DFT results

| Compound | Symmetry | Functional | Result |
|---|---|---|---|
| K2NiCu4F2 | P4/nmm | r2SCAN | volume of the conventional unit cell (Z = 2) 274.1 Å³; volume per atom 15.23 Å³ |
| SrCuAlSi2 | I-4m2 | r2SCAN | cell volume V 184.4 Å³; number of formula units Z 2 |
| TaSi2 (tantalum disilicide) | Cmcm | r²SCAN-L | unit cell volume 180.7 Å³; number of formula units Z 4 |
| CO2 | Cmce | r²SCAN+rVV10 | volume of the conventional unit cell (Z = 4) 161.6 Å³; volume per atom 13.47 Å³ |
| Li4BN2Cl | P4/mmm | PBEsol | unit-cell volume (8 atoms) 137.0 Å³ |
| CsSrScI6 | P312 | PBEsol | unit-cell volume (Z = 1) 453.0 Å³ |
| AgNi3Cu2 | P-3m1 | r2SCAN | conventional cell volume (12 atoms) 142.7 Å³ |
| Ir2PdNiSiGe3 | Pm | MACE-MPA-0 (machine-learned potential) | cell volume V (Z = 1) 121.0 Å³ |
| InGaN2 | P-4m2 | SevenNet-0 (machine-learned potential) | unit-cell volume 55.34 Å³; number of atoms in the cell 4; volume per atom 13.84 Å³ |
| TaVSi | Imma | MACE-MPA-0 (machine-learned potential) | unit-cell volume 174.9 Å³; number of formula units Z 4 |
| FeSiP | P4/nmm | r2SCAN | cell volume 74.82 Å³; number of atoms in the cell 6 |
| Ta2Nb3C2N3 | Amm2 | PBEsol | unit cell volume 217.7 Å³; number of formula units Z 2; volume per atom 10.88 Å³ |
| CdScSbS | R3m | r2SCAN | unit-cell volume (hexagonal axes, Z = 3) 362.2 Å³ |
| CdHgZn4Se6 | P3m1 | HSE06 | unit cell volume (12 atoms) 301.9 Å³; volume per atom 25.15 Å³ |
| NbB (niobium monoboride) | Cmcm | r2SCAN | unit cell volume 184.6 Å³; number of formula units Z 8; volume per atom 11.54 Å³ |
| Au6SbAsS6 | R3 | SevenNet-l3i5 (machine-learned potential) | unit cell volume (hexagonal axes) 993.0 Å³; number of formula units Z 3; volume per atom 23.64 Å³ |
| Pb2TeSe | R-3m | r²SCAN+rVV10 | cell volume (hexagonal axes) 377.4 Å³; number of formula units Z 3 |
| Ga2STe2 | I4_1md | LDA | cell volume (Z = 4) 653.0 Å³ |
| Co3Ge2 | P-6m2 | PBEsol | unit cell volume (5 atoms) 62.27 Å³ |
| SbClBr2 | P1 | HSE06+D3(BJ) | unit-cell volume 264.6 Å³; number of atoms in the cell 8 |
| AgBi3S6 | P-1 | HSE06 | conventional cell volume 247.4 Å³; number of atoms in the cell 10 |
| Ti2Sb | P6_3/mmc | PBEsol | unit cell volume 105.4 Å³; number of formula units Z 2; volume per atom 17.56 Å³ |
| L10 CoPd | - | LDA | unit-cell volume 24.58 Å³; number of formula units Z 1 |
| Mn4FeGe | Cmmm | r2SCAN | cell volume V 160.1 Å³; number of formula units Z 2 |
| C8H9NS | P-1 | HSE06+D3 | unit cell volume (Z = 2) 389.7 Å³; volume per atom 10.26 Å³ |
| Cu (copper) | - | SCAN | unit cell volume 45.05 Å³; number of atoms in the cell 4; volume per atom 11.26 Å³ |
| NaGdTe2 | Fd-3m | PBE+U | unit cell volume (64 atoms) 2083 Å³ |
| alpha-Sn | Fd-3m | r2SCAN | volume of the unit cell (8 atoms) 282.8 Å³ |
| Ga2AlNAs2 | Cm | PET-OMat-S (machine-learned potential) | unit-cell volume (Z = 2) 226.1 Å³ |
| Ti2W2C3N | P6_3/mmc | r2SCAN | volume of the conventional unit cell 160.5 Å³; number of atoms in the cell 16; volume per atom 10.03 Å³ |
| CaTi4Sn3O12 | P4mm | r2SCAN | unit cell volume 266.6 Å³; number of formula units Z 1 |
| Ga3FeO6 | R3 | PBEsol | unit cell volume (hexagonal axes) 295.3 Å³; number of formula units Z 3 |